Ba$_{4}$SbPCl$_{2}$ (#10) was studied in r2SCAN+rVV10, where its energy above hull equals 55 meV/atom, its cohesive energy equals 4.18 eV/atom, its density equals 4.33 g/cm³ and its formation energy with spin-orbit coupling equals -1.946 eV/atom. Within DFT (r2SCAN), Tl$_{2}$Ba$_{4}$O$_{6}$(CO$_{3}$) (#8) is found to have a hole mass (at 17° from c) of 2.1 m_e, a hole mass (at 17° from the normal to the bc plane) of 2.2 m_e and a hole mass (along b) of 14 m_e.